First-principles data

formula & space group & case & functional & result & experimental value \\
\hline
Rb2SiP2 & Ibam & - & HSEsol & calculated minimum direct band gap 2.50 eV; volumetric mass density 3.00 g/cm3 & - \\
HgP2 & P2_1/c & on the lattice of ZnP2 & GGA-PBE & m_h* (harmonic average over directions) 0.371 m_0 & - \\
potassium aluminum molybdate & P-3m1 & - & r2SCAN+rVV10 & net magnetization 0.00 μB per atom & - \\
La4Y2OsCd2 & Immm & - & r²SCAN & volumetric mass density 6.87 g/cm3; E_coh 4.01 eV atom⁻¹; DOS(E_F) 0.98 per eV per atom & - \\
aluminum chloride & C2/m & 2D slab, 2 layers & rev-vdW-DF2 & cleavage energy E_cl 0.21 J/m2 & - \\
SrZn3O4 & I-42m & - & HSE & calculated energy band gap 2.98 eV & - \\
lithium zirconium nitride & P-3m1 & - & r²SCAN & average volume per atom 10.1 Å³/atom & - \\
CaMg2Bi2 & P-3m1 & - & GW (G0W0@PBE) & calculated E_g (direct) 1.108 eV & - \\
Ni8O9 & C2/m & - & r2SCAN+U & volumetric mass density 6.32 g/cm3; DOS(E_F) 0.182 per eV per atom & - \\
TaMoN2 & P-6m2 & - & GGA-PBEsol & K_0 365 GPa & - \\
CsCl-type rubidium chloride & - & on the lattice of CsCl & GGA-PBEsol & avg. NN distance r_NN 3.526 Å; mean distance between the rubidium site and the 8 closest atoms 3.526 Å & - \\
BaSrAl2O5 & P4/mmm & - & r²SCAN & average volume per atom 12.5 Å³/atom & - \\
half-Heusler TiNiGe & - & at 3 GPa & PET-OMat-S (machine-learned potential) & average κ_L at 300 K 21.36 W m-1 K-1; mean κ_lat of the monoisotopic crystal at T = 300 K 23.53 W m-1 K-1 & - \\
HfZrTi2N4 & Cmmm & - & GGA-PBEsol & average volume per atom 10.6 Å³/atom & - \\
EuAu2 & P6/mmm & - & GGA-PBE & volumetric mass density 12.36 g/cm3; energy above the convex hull of competing phases 7 meV per atom; E_coh 3.44 eV atom⁻¹; DOS(E_F) 0.52 per eV per atom & - \\
rocksalt strontium selenide & - & +2.25% shear strain between [001] and [110] & LDA & calculated energy band gap 1.83 eV & unstrained SrSe (NaCl structure, Fm-3m): band gap = 3.81 eV (2 K, indirect, X-Gamma) \\